DFT results

Task: estimate the r²SCAN+D4 result for Ga₃P₂As (Cc, monoclinic).
Answer: unit-cell volume (24 atoms) 498.8 Å³

Task: estimate the r²SCAN+D4 result for the bismuth oxide Bi₂O₃ (Pnma, orthorhombic).
Answer: volume of the unit cell 323.2 Å³ and number of formula units Z 4

Task: estimate the DFT-PBEsol result for intermetallic Ca₃Pb (Pm3̄m, cubic).
Answer: cell volume V (Z = 1) 124.6 Å³

Q: What does DFT-PBEsol give for L12 AgPt₃ (Pm3̄m, cubic)?
A: The cell volume V is 61.20 Å³, the number of atoms in the cell is 4 and the volume per atom is 15.30 Å³.

Task: estimate the DFT-PBEsol result for the iron cobalt silicide FeCo₂Si (Fm3̄m, cubic).
Answer: volume of the unit cell 170.6 Å³, number of formula units Z 4 and volume per atom 10.66 Å³

Task: estimate the r²SCAN+rVV10 result for the radium barium palladium telluride Ra₇BaPd₂Te₂ (P3m1, trigonal).
Answer: cell volume V (Z = 1) 629.5 Å³

Q: What does r²SCAN+rVV10 give for La6ZnBi2 (P-62m)?
A: The unit cell volume (9 atoms) is 301.9 Å³.

Task: estimate the DFT-r2SCAN result for Sc5In2O2 (Imma).
Answer: conventional cell volume (Z = 4) 688.0 Å³ and volume per atom 19.11 Å³

Q: What does PBE+D3 give for rock-salt BaO (Fm-3m)?
A: The conventional cell volume (8 atoms) is 169.0 Å³ and the volume per atom is 21.13 Å³.

Q: What does r²SCAN+rVV10 give for Mg₁₀ZnO₁₁HF (R3̄m, rhombohedral)?
A: The conventional cell volume (hexagonal axes, Z = 6) is 1319 Å³.

Task: estimate the PET-MAD-S 1.6 (machine-learned potential) result for the cesium tin fluoride CsSnF₃ (Pm3̄m, cubic).
Answer: unit cell volume (Z = 1) 105.7 Å³ and volume per atom 21.14 Å³

Q: What does DFT-r2SCAN give for Fe4Co (Fmmm)?
A: The cell volume (20 atoms) is 230.8 Å³ and the volume per atom is 11.54 Å³.

Task: estimate the DFT-HSE06 result for MoNa₂O₂S₂ (C2/c, monoclinic) (remark: doubtful: it relaxed to a cell whose proportions differ from the given one's by over 8%).
Answer: unit cell volume (28 atoms) 609.3 Å³

Task: estimate the r²SCAN+rVV10 result for LaHI₂ (R3m, rhombohedral).
Answer: unit cell volume (hexagonal axes, 12 atoms) 359.5 Å³ and volume per atom 29.96 Å³

Q: What does DFT-r2SCAN give for Ag2Cu2NpS4 (C2/m)?
A: The unit cell volume is 345.2 Å³ and the number of formula units Z is 2.

Task: estimate the Stillinger-Weber (force field) result for Hg₄S₂TeSe (P4̄m2, tetragonal).
Answer: unit cell volume 444.6 Å³, number of formula units Z 2 and volume per atom 27.79 Å³